Calculations on chromium on the aluminum site in Al7BN8 (space group Cm) (Wyckoff position 4b at (0.34, 0.24, 0.17)) with DD-RSH-CAM yield a full width at half maximum of the emission band at room temperature for hole capture at charge -1 of 0.69 eV.

Calculations on interstitial fluorine in Mg2(BO3)F (space group Pnma) with r2SCAN with HSE06 band edges (remark: further charges may be stable) yield a spectral width of the emission at room temperature (e⁻ capture, initial q = 0) of 1.00 eV.

Calculations on Mg vacancy in MgZnS2 (space group P-4m2) with r2SCAN with HSE06 band edges (remark: further charges may be stable) yield a spectral width of the emission at room temperature (e⁻ capture, initial q = -1) of 0.42 eV.

With r2SCAN with HSE06 band edges, we obtain for chromium on the gallium site in Ca3Ga2P4 (space group C2/c) a spectral width of the emission at room temperature (e⁻ capture, initial q = 0) of 0.30 eV.

With r2SCAN with HSE06 band edges, we obtain for Er vacancy in ErPO4 (space group I41/amd) a spectral width of the emission at room temperature (e⁻ capture, initial q = -2) of 0.81 eV.

With r2SCAN+rVV10 with HSE06 band edges, we obtain for Cs vacancy in CsSmSiS4 (space group P212121) (remark: further charges may be stable) a spectral width of the emission at room temperature (e⁻ capture, initial q = 0) of 0.61 eV.

Calculations on interstitial O in Ba2Al2O5 (space group Imma) with r2SCAN with HSE06 band edges (remark: further charges may be stable; The perfect crystal gains by a distortion that a defect or a carrier set off in another calculation, so it is probably unstable at 0 K, and these numbers are for the undistorted form) yield a spectral width of the emission at room temperature (e⁻ capture, initial q = -1) of 0.77 eV.

Calculations on Li on Mg's site in LiMg2InSe4 (space group Pmn21) with r2SCAN+rVV10 with HSE06 band edges yield a spectral width of the emission at room temperature (e⁻ capture, initial q = 0) of 0.42 eV.

Calculations on an interstitial hydrogen atom in AlSiO3 (space group P-31m) with r2SCAN with HSE06 band edges yield a spectral width of the emission at room temperature (e⁻ capture, initial q = 0) of 0.91 eV.

With r2SCAN with HSE06 band edges, we obtain for an interstitial titanium atom in GaN (remark: further charges may be stable) a full width at half maximum of the emission band at room temperature for hole capture at charge +2 of 0.54 eV.

Calculations on magnesium on the aluminum site in θ-Al2O3 (on the 4i (0.34, 0, 0.18) site) with r2SCAN with HSE06 band edges (remark: further charges may be stable) yield a spectral width of the emission at room temperature (e⁻ capture, initial q = 0) of 0.78 eV.

Calculations on Li on Be's site in SrBe3O4 (space group P-62c) (site 4f at 1/3 2/3 0.57) with r2SCAN with HSE06 band edges (remark: further charges may be stable) yield a spectral width of the emission at room temperature (e⁻ capture, initial q = 0) of 0.81 eV.

With r2SCAN+rVV10 with HSE06 band edges, we obtain for fluorine on the tellurium site in ordered CdTe0.5Se0.25S0.25 (space group I-42m) a full width at half maximum of the emission band at room temperature for hole capture at charge -1 of 0.37 eV.

Calculations on molybdenum on the gallium site in β-Ga2O3 (space group C2/m) (on the 4i (0.09, 0, 0.29) site) with DD-RSH-CAM yield a spectral width of the emission at room temperature (e⁻ capture, initial q = +3) of 0.82 eV.

Calculations on arsenic on the oxygen site in α-quartz SiO2 (space group P3_221) with r2SCAN with HSE06 band edges (remark: further charges may be stable) yield a full width at half maximum of the emission band at room temperature for hole capture at charge -1 of 0.71 eV.

Calculations on cadmium on the silicon site in beta-Si3N4 with HSE06 (remark: further charges may be stable) yield a spectral width of the emission at room temperature (e⁻ capture, initial q = -1) of 0.70 eV.

With r2SCAN+rVV10 with HSE06 band edges, we obtain for a selenium-on-cadmium antisite defect in ordered Cd0.5Zn0.5Se (space group Cm) (Wyckoff position 2a (0, 0, 0)) a spectral width of the emission at room temperature (e⁻ capture, initial q = +1) of 0.41 eV.

With r2SCAN with HSE06 band edges, we obtain for In on S's site in CaIn2S4 (space group Cccm) (site 8l at 0.21 0.93 0) (remark: further charges may be stable) a spectral width of the emission at room temperature (e⁻ capture, initial q = +3) of 0.38 eV.

With r2SCAN with HSE06 band edges, we obtain for iron on the neodymium site in matlockite-type NdOCl a full width at half maximum of the emission band at room temperature for hole capture at charge -1 of 0.70 eV.

Calculations on niobium on the titanium site in Mg2Ti3O8 (space group P6_3mc) with r2SCAN with HSE06 band edges (remark: further charges may be stable) yield a full width at half maximum of the emission band at room temperature for hole capture at charge 0 of 0.65 eV.

With r2SCAN+rVV10 with HSE06 band edges, we obtain for a selenium-site vacancy in TlCuThSe3 (space group Cmcm) (on the 8f position with (x, y, z) = (0, 0.37, 0.57)) (remark: further charges may be stable) a full width at half maximum of the emission band at room temperature for hole capture at charge 0 of 0.41 eV.

With r2SCAN with HSE06 band edges, we obtain for europium on the lithium site in Li2HfF6 (space group P-31m) a full width at half maximum of the emission band at room temperature for hole capture at charge +1 of 0.76 eV.

Calculations on chlorine on the sulfur site in MgPSeS2 (space group C2/m) with r2SCAN+rVV10 with HSE06 band edges yield a full width at half maximum of the emission band at room temperature for hole capture at charge -1 of 0.42 eV.

Calculations on a silicon-site vacancy in SrCaSi (space group Pnma) with r2SCAN with HSE06 band edges (remark: further charges may be stable) yield a full width at half maximum of the emission band at room temperature for hole capture at charge +1 of 0.22 eV.